NbWReS<sub>6</sub> (space group P2<sub>1</sub>/m) (scheme: MBD-FI, parts: layers) was studied in HSE06 without dispersion (on r2SCAN's structures), where its HSE06 interlayer binding energy without van der Waals correction equals -0.4 meV/Å^2.
Within r2SCAN+rVV10, KLiTcCl<sub>6</sub> (space group P-31c) is found to have an electron effective mass in the ab plane of 11 m_0 and an electron effective mass along the c axis of 40 m_0.
A lithium-on-calcium substitution (LiCa) in Ca<sub>3</sub>Ga<sub>2</sub>N<sub>4</sub> (space group C2/c) (site 4e at 0 0.1 0.25) was studied in HSE, where its acceptor ionization energy (0/-) equals 0.03 eV and its charge-state transition level (0/-) under the CBM equals 3.15 eV.
Within r²SCAN, Sr<sub>7</sub>Re<sub>4</sub>O<sub>19</sub> (space group C2/m) is found to have a CBM effective mass of 2.30 m_0.
193Ir Mössbauer spectroscopy of Al₃CuIrRhHf₃ (space group P6̄, #174) was studied in r²SCAN, where its iridium isomer shift referenced to metallic iridium equals 1.63 mm/s.
KBaSeI (space group P4/mmm) was studied in GGA-PBEsol, where its lowest zone-center optical phonon frequency (negative if imaginary) equals 35.86 cm^-1, its ⟨ε<sub>∞</sub>⟩ equals 4.310, its mean phonon thermal conductivity κ<sub>ph</sub> at a temperature of 300 K equals 2.767 W m⁻¹ K⁻¹, its lattice thermal conductivity perpendicular to the c axis at 300 K equals 3.160 W m⁻¹ K⁻¹, its c-axis κ<sub>lat</sub> at 300 K equals 1.980 W m⁻¹ K⁻¹ and its mean κ<sub>lat</sub> of the monoisotopic crystal at T = 300 K equals 2.775 W m⁻¹ K⁻¹.
Ta<sub>5</sub>GeSi<sub>2</sub> (space group I4/mcm) was studied in r²SCAN, where its 3p-projected electron count per Si site in the occupied bands equals 2.9 and its occupied Si 3p band center relative to the Fermi level equals -4.67 eV.
CuCNH<sub>2</sub>S<sub>2</sub> (space group P2<sub>1</sub>2<sub>1</sub>2<sub>1</sub>) was studied in r²SCAN, where its B<sub>0</sub> equals 31 GPa.
LiAgHgI<sub>4</sub> (space group I-4) was studied in r²SCAN, where its r2SCAN band gap without spin-orbit coupling equals 2.01 eV.
CuTaO<sub>3</sub> (space group C2/m) was studied in r²SCAN, where its m*<sub>DOS</sub> (electrons) equals 7.6 m_0, its 300 K effective density of conduction-band states N<sub>C</sub> equals 5.3e+20 cm^-3, its energy separation between the two lowest conduction bands equals 0.28 eV, its m<sub>h</sub> equals 21 m_0, its m<sub>dh</sub>* equals 17 m_0 and its effective DOS N<sub>v</sub> (T = 300 K) equals 1.8e+21 cm^-3.
Within r²SCAN, Sc<sub>3</sub>Ir<sub>2</sub>Zn (space group P4/mmm) is found to have a V/N of 17.2 Å³/atom.
A neutral Sn vacancy in Sn2Si5CGe6 (space group P1) (42-atom cell) was studied in r²SCAN, where its maximum host-atom displacement equals 0.427 Å.